| Formula | Functional | Result |
|---|---|---|
| Ta5Si3(110) (I4/mcm) deposited on TeO2(110) (P4_12_12) | r²SCAN+rVV10 | minimum distance across the interface d_min 1.76 Å; interface dipole -0.226 eV |
| WC(11-20) (P-6m2) deposited on C(110) (Fd-3m), lattice match 4 | r²SCAN+rVV10 | minimum distance across the interface d_min 1.60 Å |
| TiW(100) (Fd-3m) [bcc (100)] deposited on SnO2(100) (P4_2/mnm) | r²SCAN+rVV10 | minimum distance across the interface d_min 1.89 Å; interface dipole -1.91 eV |
| Zr(10-11) (P6_3/mmc) deposited on SiC(110) (F-43m) | r²SCAN+rVV10 | minimum distance across the interface d_min 2.17 Å; interface dipole -1.34 eV |
| NbAs(001) (I4_1md) deposited on HfMo2(100) (Fd-3m) | r²SCAN+rVV10 | minimum distance across the interface d_min 2.63 Å; ΔΦ (film relative to the substrate) 0.529 eV |
| Sn(100) (I4_1/amd) deposited on AlSb(110) (F-43m) | r²SCAN+rVV10 | minimum distance across the interface d_min 2.74 Å; interface dipole -0.66 eV |
| PrCd(100) (Pm-3m) deposited on NbP(001) (I4_1md) | r²SCAN+rVV10 | minimum distance across the interface d_min 3.07 Å |
| In(001) (I4/mmm) deposited on PbS(100) (Fm-3m) | r²SCAN+rVV10 | minimum distance across the interface d_min 2.74 Å |
| Fd-3m ScNi2(100) on Pnma Mg2SiO4(010) | r²SCAN+rVV10 | minimum distance across the interface d_min 1.96 Å; interface dipole 0.31 eV |
| Ag2F(10-10) (P-3m1) deposited on SnO2(110) (P4_2/mnm), lattice match 2 | r²SCAN+rVV10 | minimum distance across the interface d_min 2.02 Å; interface dipole -1.24 eV |
| IrO2(110) (P4_2/mnm) deposited on BaZnOS(010) (Cmcm) | r²SCAN+rVV10 | minimum distance across the interface d_min 2.38 Å; interface dipole 1.24 eV |
| Ga2AsP(001) (P-4m2) [zincblende (100)] deposited on ZnSe(100) (F-43m), lattice match 2 | r²SCAN+rVV10 | closest atomic contact across the interface 2.32 Å |